crystal  space group  system  functional  result
Ti3MoIr2  Cmmm  -  DFT-r2SCAN  stiffness matrix element C44 95.1 GPa; stiffness matrix element C55 98.1 GPa; stiffness matrix element C66 148 GPa
orthorhombic SnGeSi2O8  Immm, #71  -  DFT (LDA)  directionally averaged hole effective mass (harmonic mean) 1.282 mₑ
AgIn0.233Rh0.767O2  R-3m  random alloy  DFT-HSE06  calculated E_gap 2.45 eV
scheelite-type CaWO4  -  -  PBE0  NAC-corrected ω_max at Γ 949 cm⁻¹
triclinic Na2GeOsO6  P1, #1  -  DFT-r2SCAN  VB1–VB2 splitting in the spin channel of the VBM 0.23 eV
tetragonal Sr2Ca2BiSbO  I4mm, #107  temp. 300 K  r2SCAN+rVV10  median speed of heat-carrying phonons along the lowest-κ direction 2.1 km/s; median lifetime of the phonons responsible for heat conduction along the hardest heat-flow direction 42 ps
Si(110) with a Hf2Si overlayer, with segregated Se  -  -  DFT-r2SCAN  interfacial energy γ 0.80 J/m^2
tetragonal barium lanthanum palladium oxide BaLa2PdO5  P4/mbm, #127  -  DFT-r2SCAN  calculated E_gap 2.80 eV
rhombohedral intermetallic Ca2Y2In3  R-3m, #166  -  DFT-r2SCAN  principal EFG component Vzz at the Ca site -0.13 ×10²¹ V/m²; ηQ(Ca) 0.00; magnitude of e²qQ/h at the Ca site 0.125 MHz; highest Ca NQR frequency 0.027 MHz; principal EFG component Vzz at the Y site 1.55 ×10²¹ V/m²; ηQ(Y) 0.00
LiI(100) (Fm-3m)/AlSb(110) (F-43m) interface  -  -  r2SCAN+rVV10  ideal work of separation 0.321 J/m^2; shortest nearest-neighbor distance across the interface 2.73 angstrom; interfacial dipole shift -1.51 eV
rhombohedral yttrium gold aluminum silicide YAuAl4Si2  R-3m, #166  -  DFT-r2SCAN  reflectivity for light of wavelength 450 nm 50 %; reflectivity for light of wavelength 550 nm 52 %; reflectivity for light of wavelength 633 nm 48 %; reflectivity for light of wavelength 650 nm 47 %
tetragonal intermetallic MoPt3Zn2  P4/mmm, #123  -  DFT-HSE06  mean atomic volume 14.5 Å³ per atom
tetragonal platinum sulfide PtS  P4_2/mmc, #131  uniaxial strain ε = -1% along [100]  CHGNet 0.3.0 (machine-learned potential)  min. optical phonon freq. at Γ (imag. as negative) -134.7 cm⁻¹
spinel Er2CdS4  -  temp. 600 K  DFT-r2SCAN  median mean free path Λ of thermal energy carriers 76 nm; median phonon group velocity (heat-carrying modes) 2.0 km/s; thermal-conductivity-weighted median phonon lifetime 35 ps
trigonal calcium iridium phosphide CaIr2P2  P3_221, #154  -  DFT-r2SCAN  stiffness matrix element C11 202 GPa; stiffness matrix element C12 121 GPa; stiffness matrix element C13 111 GPa; stiffness matrix element C33 257 GPa; stiffness matrix element C44 68.4 GPa; stiffness matrix element C14 4.9 GPa
tetragonal intermetallic Mg3Ag12In  P4/mmm, #123  -  DFT-r2SCAN  Ag 4d orbital occupancy per atom 9.9; silver 4d band centre (filled states only, Fermi level at zero) -5.11 eV; In 5s orbital occupancy per atom 1.5; indium 5s band centre (filled states only, Fermi level at zero) -5.90 eV; In 5p orbital occupancy per atom 2.7; indium 5p band centre (filled states only, Fermi level at zero) -3.26 eV